SevenNet-0 (machine-learned potential) run on Bi2 S7 Sr2 (Imma) (remark: without LO-TO splitting) finished: highest Γ-point phonon frequency = 295 cm^-1
MACE-MPA-0 (machine-learned potential) run on Cr3N2 (R-3m), -2.4% uniaxial strain along [1-100], other dimensions held (remark: without LO-TO splitting) finished: highest Γ-point phonon frequency = 483 cm^-1
PET-OMat-S (machine-learned potential) run on Ga2 S1 Se2 (I4₁md) (remark: without LO-TO splitting) finished: highest Γ-point phonon frequency = 358 cm^-1
r2SCAN run on BeZnTe2 (Pmn21), +2.4% uniaxial strain along [001] (remark: without LO-TO splitting) finished: highest Γ-point phonon frequency = 474 cm^-1
HSE06 run on ordered Si₀.₅Ge₀.₁₂₅Sn₀.₃₇₅ (Cmm2) (remark: without LO-TO splitting) finished: highest Γ-point phonon frequency = 439 cm^-1
PBEsol run on Hf2NbMn3 (R-3m) (remark: without LO-TO splitting) finished: highest Γ-point phonon frequency = 340 cm^-1
r²SCAN+rVV10 run on SrLaAgTe3 (Cmcm) (remark: without LO-TO splitting) finished: highest Γ-point phonon frequency = 148 cm^-1
PBEsol run on Fe1 Pt5 (Cmmm) (remark: without LO-TO splitting) finished: highest Γ-point phonon frequency = 204 cm^-1
PBEsol run on Al1 Cs2 H6 K1 (Fm3̄m) (remark: without LO-TO splitting) finished: highest Γ-point phonon frequency = 1490 cm^-1
r2SCAN run on dicalcium silicate (P2₁/m) (remark: has imaginary modes; without LO-TO splitting) finished: highest Γ-point phonon frequency = 943 cm^-1
r²SCAN+rVV10 run on Au2InGaSe4 (I-4) (remark: has imaginary modes; without LO-TO splitting) finished: highest Γ-point phonon frequency = 234 cm^-1
PBEsol run on Al3 W1 (Pm3̄m), at the lattice parameters of TiAl₃ (remark: without LO-TO splitting) finished: highest Γ-point phonon frequency = 334 cm^-1
PBEsol run on α-AuTi3 (Pm-3m) (remark: without LO-TO splitting) finished: highest Γ-point phonon frequency = 266 cm^-1
HSE06 run on Rb2NaRhF6 (Fm-3m) (remark: without LO-TO splitting) finished: highest Γ-point phonon frequency = 549 cm^-1
PBEsol run on Si4C3Ge (I-42m), at 5 GPa (remark: without LO-TO splitting) finished: highest Γ-point phonon frequency = 771 cm^-1
PET-MAD-S 1.6 (machine-learned potential) run on Hf1 La2 Pb3 Rh4 (P4̄m2) (remark: without LO-TO splitting) finished: highest Γ-point phonon frequency = 193 cm^-1
PET-OMat-S (machine-learned potential) run on Sn2V2CGe3 (Pmm2), on the lattice of Sn2Si2CGe3 (remark: without LO-TO splitting) finished: highest Γ-point phonon frequency = 499 cm^-1
PET-OMAD-S+D3(BJ) (machine-learned potential) run on Al1 N5 Sc2 Y2 (R3m) (remark: without LO-TO splitting) finished: highest Γ-point phonon frequency = 664 cm^-1
HSE06 run on Cd1 Mg1 S7 Zn5 (Cm) (remark: without LO-TO splitting) finished: highest Γ-point phonon frequency = 375 cm^-1
r2SCAN run on O6 Sc2 Sr3 (I4/mmm) (remark: without LO-TO splitting) finished: highest Γ-point phonon frequency = 681 cm^-1
PBEsol run on Al2 As3 Ga1 (P3m1), under biaxial strain of -1% in the (101̄0) plane (remark: without LO-TO splitting) finished: highest Γ-point phonon frequency = 376 cm^-1
PBEsol run on HfMo8 (I4/mmm) (remark: without LO-TO splitting) finished: highest Γ-point phonon frequency = 279 cm^-1
r²SCAN+U run on α-LFP (remark: without LO-TO splitting) finished: highest Γ-point phonon frequency = 1132 cm^-1
r2SCAN run on Au1 Pd4 (Immm) (remark: without LO-TO splitting) finished: highest Γ-point phonon frequency = 196 cm^-1